Simulation summary

a-O$_{0.625}$Al$_{0.25}$Si$_{0.125}$, F$_{\mathrm{O}}$ by hybrid DFT (HSE06) (remark: this method missed its lab check; a learned potential made the glass; HSE06 spreads holes too much in silica; only 2 of 6 sites gave a value) -> SD of vertical charge transition level from E$_{VBM}$ across defect sites (q: -1 → 0) 0.42 eV